DFT results

* Nb4NiSi [P4/mcc]: r²SCAN cell volume V (Z = 2) 191.3 Å³
* VMo2P3 [P-6m2]: r²SCAN cell volume V (Z = 1) 84.24 Å³
* gadolinium zirconate [Fd-3m]: r²SCAN cell volume V 1182 Å³, number of formula units Z 8
* Ba3FeSbO7 [Cmcm]: r2SCAN+U cell volume V (48 atoms) 711.4 Å³, volume per atom 14.82 Å³